Within r2SCAN, Ru2GeSi in P4/mmm is found to have a C11 of 488 GPa, a C12 of 137 GPa, a C13 of 147 GPa, a C33 of 465 GPa, a C44 of 71.5 GPa and a C66 of 67.5 GPa. orthorhombic YCuGa₂ in Cmcm was studied in r2SCAN, where its C11 equals 124 GPa, its C12 equals 92.1 GPa, its C13 equals 50.8 GPa, its C22 equals 140 GPa, its C23 equals 67.2 GPa and its C33 equals 178 GPa. triclinic RbSnSe₂S in P1̄ was studied in r2SCAN+rVV10, where its C45 equals 4.5 GPa, its C46 equals -0.6 GPa and its C56 equals 0.4 GPa. Within r2SCAN+U, monoclinic Ba₆Y₂Co₄O₁₅ in P2/c is found to have a C44 of 43.8 GPa, a C55 of 44.2 GPa, a C66 of 43.0 GPa, a C15 of -0.3 GPa, a C25 of 2.9 GPa and a C35 of -0.8 GPa.